Calculated properties

Within r²SCAN-L, a neutral Cu vacancy in HfAuCu4 (space group F-43m) (24-atom cell) is found to have a density of states within about 0.4 eV of the Fermi energy of 0.413 states/eV per atom.